| crystal | symmetry | method | remark | result |
|---|---|---|---|---|
| Ba2HoInSe5 | Cmc21 | r2SCAN+rVV10 | - | Ba 5p PDOS per atom integrated over occupied states 6.0; centre of gravity of the occupied Ba 5p states with respect to the top of the valence band -12.17 eV; Ho 5d PDOS per atom integrated over occupied states 1.8; In 5s PDOS per atom integrated over occupied states 1.0; centre of gravity of the occupied In 5s states with respect to the top of the valence band -5.94 eV; In 5p PDOS per atom integrated over occupied states 1.6 |
| Cd(0001) on Ca-ended CaTiO3(010) (orthorhombic perovskite structure) | - | r2SCAN+rVV10 | this method failed a lab check: a work of adhesion's change between two substrates | work of separation (WoS) 0.650 J m-2; interfacial work of adhesion (bounded above by 2γ of the metal) 0.649 J m-2 |
| IrCoZr₂Sb₂ | #6 | r²SCAN | - | second-order elastic constant C46 -5.7 GPa |
| MgPd14Sb | P4/mmm | r²SCAN | - | ⟨q_Bader⟩(Mg) 1.62 e; ⟨q_Bader⟩(Pd) -0.17 e; ⟨q_Bader⟩(Sb) 0.74 e |